[PBEsol on HSE06 bands] delafossite AgAlO2 (R-3m), electrons: energy of the highest-frequency phonon mode = 98 meV
[PBEsol with spin–orbit coupling] Sb4Ta5 (I4/m): energy of the highest-frequency phonon mode = 28 meV